At the DFT (PBEsol) level, MgLa2Co2 [Immm] shows a volume of the conventional unit cell of 209.5 Å³ and a number of atoms in the cell of 10.
At the HSE06 hybrid DFT level, LiF [P63/mmc] shows a unit cell volume (Z = 2) of 37.71 Å³.
At the SCAN+rVV10 level, LaAg2Si2 [I4/mmm] shows a cell volume V (10 atoms) of 193.2 Å³.
At the r2SCAN meta-GGA level, ZrFe4Cu [F-43m] shows a unit cell volume of 326.4 Å³, a number of atoms in the cell of 24 and a volume per atom of 13.60 Å³.
At the r2SCAN meta-GGA level, Co4Ni15Pd [P4/mmm] shows a unit cell volume of 217.2 Å³ and a number of atoms in the cell of 20.
According to DFT (PBEsol), Fe3PtPd4 [P4/mmm] has a volume of the unit cell (8 atoms) of 109.4 Å³ and a volume per atom of 13.68 Å³.
According to DFT-LDA, nickel has a conventional cell volume (4 atoms) of 39.96 Å³.
At the WC level, CuPt-ordered InGaP2 [R3m] shows a unit cell volume (hexagonal axes) of 274.8 Å³, a number of formula units Z of 3 and a volume per atom of 22.90 Å³.
At the DFT (PBE) level, ordered Ta0.25Nb0.75N [Pmm2] shows a volume of the conventional unit cell of 87.53 Å³, a number of atoms in the cell of 8 and a volume per atom of 10.94 Å³.
At the DFT (PBEsol) level, ordered Sn0.5Ge0.5O2 [Cmmm] shows a cell volume (12 atoms) of 129.3 Å³.
According to r²SCAN+rVV10, Rb2CeY2S6 [C2/m] has a conventional cell volume (Z = 2) of 649.7 Å³ and a volume per atom of 29.53 Å³.
At the r2SCAN meta-GGA level, La3Pt3Bi4 [I-43d] shows a unit cell volume of 1070 Å³, a number of formula units Z of 4 and a volume per atom of 26.76 Å³.
According to r²SCAN+rVV10, C16H28CoN2O8 [P-1] has a volume of the conventional unit cell (Z = 1) of 424.6 Å³ and a volume per atom of 7.720 Å³.
At the DFT (PBEsol) level, Pb2MgSi2O7 [P-421m] shows a unit-cell volume (24 atoms) of 340.7 Å³.
According to SCAN, BaLaAuGa [F-43m] has a volume of the unit cell (16 atoms) of 467.6 Å³.
At the r2SCAN meta-GGA level, La3AlPo6 [Cmc2_1] shows a cell volume V of 1568 Å³, a number of formula units Z of 4 and a volume per atom of 39.21 Å³.
At the CHGNet 0.3.0 (machine-learned potential) level, TiAl2 [Cmmm] shows a unit cell volume of 191.8 Å³ and a number of formula units Z of 4.
At the rev-vdW-DF2 level, TiMoSe [P4/nmm] shows a cell volume (6 atoms) of 104.8 Å³.
According to r2SCAN meta-GGA, Nb4W2Si3Ge [Immm] has a volume of the conventional unit cell of 620.0 Å³ and a number of formula units Z of 4.
According to r²SCAN+D4, hafnium tritelluride [P2_1/m] has a volume of the conventional unit cell (8 atoms) of 236.0 Å³.
At the r²SCAN+rVV10 level, NaLi3I4 [Pca21] shows a unit-cell volume of 1103 Å³ and a number of formula units Z of 4.
At the r2SCAN meta-GGA level, BaNi3Ge2 [P63/mmc] shows a unit cell volume of 212.6 Å³ and a number of atoms in the cell of 12.
At the r2SCAN meta-GGA level, Co4Ni15Pt [P4/mmm] shows a conventional cell volume of 217.8 Å³, a number of formula units Z of 1 and a volume per atom of 10.89 Å³.
At the HSE06 hybrid DFT level, Co3NiAl4 [Im-3m] (remark: doubtful) shows a unit cell volume of 190.8 Å³ and a number of formula units Z of 2.
According to MACE-MPA-0 (machine-learned potential), MgCd2O3 [P-3m1] has a unit cell volume (Z = 1) of 73.56 Å³.
At the r²SCAN+U+rVV10 level, Co2Sb2O5 [C2/m] shows a unit cell volume (72 atoms) of 1035 Å³.
At the r2SCAN meta-GGA level, HgPb4 [I4/m] shows a unit cell volume of 298.3 Å³ and a number of atoms in the cell of 10.
According to r2SCAN meta-GGA, HfSi4C5 [P3m1] has a cell volume V of 114.0 Å³ and a number of atoms in the cell of 10.
According to DFT (PBE), Fe4Co3Ni [Im-3m] has a cell volume V of 184.0 Å³ and a number of formula units Z of 2.
According to r²SCAN+rVV10, La2MnFeO6 [R-3] has a cell volume V (hexagonal axes, 30 atoms) of 348.7 Å³ and a volume per atom of 11.62 Å³.
At the DFT-LDA level, YSc2Ni3 [P4/mmm] shows a volume of the unit cell of 92.25 Å³ and a number of atoms in the cell of 6.
At the EAM (force field) level, Fe4Pt5 [I4/mmm] shows a volume of the unit cell (18 atoms) of 234.5 Å³ and a volume per atom of 13.03 Å³.